[r2SCAN+rVV10] Ca1 La6 Te8 in Fm-3m, #225: electrons per atom (filled shells, La 5d) = 2.1, electrons per atom (filled shells, La 4f) = 0.2, band centre from the Fermi level (filled shells, La 4f) = -2.35 eV, electrons per atom (filled shells, Te 5s) = 1.6, band centre from the Fermi level (filled shells, Te 5s) = -11.83 eV, electrons per atom (filled shells, Te 5p) = 4.5
[DD-RSH-CAM] h-boron nitride, Mn dopant on a B site (Mn_B): zero phonon line (hole capture at charge -1) = 3.46 eV, relaxation energy (hole capture at charge -1) = 0.50 eV, mean phonon energy (hole capture at charge -1) = 119 meV, lower bound on the Huang Rhys factor (hole capture at charge -1) = 4.2, classical barrier to nonradiative capture (hole capture at charge -1) = 4.35 eV, emission peak if radiative (hole capture at charge -1) = 2.96 eV
[r2SCAN+U] CuMn2CrO6 in P1: mean Bader charge (Cu) = 1.22 e, mean Bader charge (Mn) = 1.92 e, mean Bader charge (Cr) = 1.89 e, mean Bader charge (O) = -1.16 e
[a dielectric-dependent hybrid with spin–orbit coupling] β-Ga2O3/β-Al0.25In0.25Ga1.5O3, (010) orientation, at the in-plane lattice constant of β-Al0.25In0.25Ga1.5O3 (remark: this method failed a lab check: barrier for holes): hole barrier from the first layer into the second = -0.004 eV